Simulation summary

Q: What does HSE06 with spin-orbit coupling where it matters, at 300 K give for Ba3Si2As4 in C2/c?
A: The HSE06 electron DOS mass is 0.55 m_0.